Simulation summary

Within r²SCAN+rVV10, SnI2Br2 (space group C2/c) is found to have a decomposition energy for loss of solid I of 0.18 eV per I atom and a first-stage gravimetric iodine release capacity of 47.7 %.